Simulation summary

amorphous Ta0.8Hf0.2O2.06N0.23 on GaN / r²SCAN with hybrid band edges (remark: a learned potential made the glass) / valence band offset (barrier for holes from the semiconductor into the insulator): 0.549 eV
melt-quenched amorphous O-Zr-Si (16.7 at.% Zr and 16.7 at.% Si, balance O), point defect Cl_O, site average / r²SCAN (remark: the same calculation in HSE06 failed its lab check; a learned potential made the glass) / ε(+1/0) − Ev: 3.90 eV / ε(0/−1) − Ev: 3.21 eV / ε(+1/−1) − Ev: 3.56 eV
Sc7Te (Cmcm, orthorhombic) / r²SCAN / number of electrons outside the atoms per formula unit: 0.45
Ta2TiBaO8 (P-3m1, trigonal) / PBEsol / incompressibility: 71 GPa
ScGa (P4/mmm) / r²SCAN / average atomic basin volume of scandium from Bader analysis: 12.3 Å^3 / average atomic basin volume of gallium from Bader analysis: 24.8 Å^3
AgPd6Ba12 (Im-3, cubic) / r²SCAN / number of electrons outside the atoms per formula unit: 0.82
RbAlSiO4 (Pna21) / r²SCAN / u_rms(Rb) along a at 298 K: 0.128 Å / rms vibrational amplitude of Rb in the b direction at 298 K: 0.159 Å / Rb c-axis RMS displacement at 298 K: 0.152 Å / u_rms(Al) along a at 298 K: 0.085 Å / rms vibrational amplitude of Al in the b direction at 298 K: 0.081 Å / Al c-axis RMS displacement at 298 K: 0.076 Å
Ba3CdRu2O9 (P63/mmc) / r²SCAN / V/N: 14.6 Å3/atom